First-principles data

crystal & space group & method & result \\
\hline
Pt8Zn2Sn & C2/m & DFT (r2SCAN) & energy above hull 71 meV/atom; cohesive energy 5.03 eV/atom; states at Fermi level 0.60 per eV per atom; unenhanced Sommerfeld coefficient 15.6 mJ/(mol K²); density 17.78 g/cm³; formation energy with spin-orbit coupling -0.304 eV/atom \\
Au$_{4}$MnZn$_{5}$ & P4/mmm & DFT (r2SCAN) & energy above hull 36 meV/atom; cohesive energy 2.62 eV/atom; states at Fermi level 0.23 per eV per atom; unenhanced Sommerfeld coefficient 5.5 mJ/(mol K²); density 12.62 g/cm³; formation energy with spin-orbit coupling -0.204 eV/atom \\
AgYZr$_{2}$ & P4mm & DFT (r2SCAN) & energy above hull 108 meV/atom; cohesive energy 4.65 eV/atom; states at Fermi level 0.73 per eV per atom; unenhanced Sommerfeld coefficient 6.92 mJ/(mol K²); density 6.65 g/cm³ \\
La4GePS2 & P2/m & r²SCAN+rVV10 & energy above hull 12 meV/atom; cohesive energy 5.80 eV/atom; states at Fermi level 0.27 per eV per atom; unenhanced Sommerfeld coefficient 5.04 mJ/(mol K²); density 5.49 g/cm³ \\
Fe$_{4}$Ge$_{2}$Ni & R$\bar{3}$m & DFT (r2SCAN) & energy above hull 66 meV/atom; cohesive energy 4.50 eV/atom; states at Fermi level 0.34 per eV per atom; unenhanced Sommerfeld coefficient 5.67 mJ/(mol K²); density 8.32 g/cm³ \\
Se$_{2}$Ta$_{2}$Te$_{4}$W & P3m1 & r²SCAN+rVV10 & energy above hull 105 meV/atom; cohesive energy 4.89 eV/atom; states at Fermi level 0.28 per eV per atom; unenhanced Sommerfeld coefficient 5.85 mJ/(mol K²); density 8.67 g/cm³; formation energy with spin-orbit coupling -0.380 eV/atom \\
Ir$_{5}$Ti$_{2}$V & Pbam & DFT (r2SCAN) & energy above hull 9 meV/atom; cohesive energy 6.99 eV/atom; states at Fermi level 0.53 per eV per atom; unenhanced Sommerfeld coefficient 9.92 mJ/(mol K²); density 16.05 g/cm³; formation energy with spin-orbit coupling -0.774 eV/atom \\
Na2BaGdF8 & I-4m2 & DFT (r2SCAN) & energy above hull 94 meV/atom; cohesive energy 4.70 eV/atom; states at Fermi level 0.85 per eV per atom; unenhanced Sommerfeld coefficient 24.0 mJ/(mol K²); density 4.47 g/cm³ \\